Simulation summary

compound  symmetry  method  theoretical E_g [eV]
K₂PdP₂ (potassium palladium phosphide)  Cmcm  HSEsol  1.80